Simulation summary

Calculations on Na5O12P3Si in #155 with DFT (PBEsol) yield a volumetric mass density of 2.98 g/cm^3.